Formula; Symmetry; Method; L* value; Color coordinate a*; CIELAB yellow-blue coordinate b*; C* (CIELAB color)
CrRh3Ti4; P4/mmm; r2SCAN meta-GGA; 76; 0.00; 0.00; 0.00
IrNbRuZn; F-43m; r2SCAN meta-GGA; 79; 4; -3; 5
Th6Mg23; Fm-3m; r2SCAN meta-GGA; 90; -1; 6; 6
Ca5Rh2Sn; I4/mcm; r2SCAN meta-GGA; 76; 1; 1; 1
Ca5Pt2Sn; I4/mcm; r2SCAN meta-GGA; 76; 4; 2; 4
Co3NiTi4; R-3m; r2SCAN meta-GGA; 73; 2; -7; 7
Ga8Y3; C2/m; r2SCAN meta-GGA; 79; -1; 0.00; 1
Ag2La3Pd6; Im-3m; r2SCAN meta-GGA; 77; 2; 3; 4
C1b AuMnSb; -; r2SCAN meta-GGA; 75; 0.00; -2; 2
La2Pt2Si; Immm; r2SCAN meta-GGA; 76; 3; 7; 7
As2S3SbY6; C2/m; r2SCAN meta-GGA; 53; -3; -11; 11
La3Ni2Zn9; Immm; r2SCAN meta-GGA; 82; 1; 1; 1
Ca2Cu4GeSn3; P-4m2; r2SCAN meta-GGA; 75; 16; 8; 18
Al3C6Hf4; P63/mmc; r2SCAN meta-GGA; 64; -9; -5; 10
Ag3Ga6Zn2; R-3m; r2SCAN meta-GGA; 93; 0.00; 0.00; 1
Ti3Pd2In2; R-3m; r2SCAN meta-GGA; 76; 2; 3; 4
Au2HfPd2; C2/m; r2SCAN meta-GGA; 77; -3; 2; 4
Ga4Ir2ScY; Amm2; r2SCAN meta-GGA; 77; 4; 6; 7
Ba2Nd2Co4O11; P2/m; r2SCAN+U; 54; 1; 0.00; 1
Al3IrLa2; R-3m; r2SCAN meta-GGA; 81; 0.00; 5; 5
GaLaPtZn2; Imm2; r2SCAN meta-GGA; 80; 0.00; 7; 7
Ge2IrTb; Immm; r2SCAN meta-GGA; 71; 1; 0.00; 1
Ca4N8Ta3Ti; R-3m; r2SCAN meta-GGA; 54; 1; -10; 10
Bi2CaGa; P4/mmm; r2SCAN+rVV10; 89; 1; 2; 2
ScIr6Si4; P-6m2; r2SCAN meta-GGA; 76; 1; 5; 5
Cu2InLa2; P4/mbm; r2SCAN meta-GGA; 78; -2; 5; 5
GeRh; P21/c; r2SCAN meta-GGA; 76; 1; 1; 1
MgZnGe; P4/nmm; r2SCAN meta-GGA; 79; -1; -11; 11
Au3Hf2Pt3; R32; r2SCAN meta-GGA; 76; 1; 0.00; 1
AuPdPt4; P4/mmm; r2SCAN meta-GGA; 88; 0.00; 5; 5
BIr6Mn2; Fm-3m; r2SCAN meta-GGA; 80; 2; -1; 2
Ni4Rh; I4/m; r2SCAN meta-GGA; 86; 2; -1; 2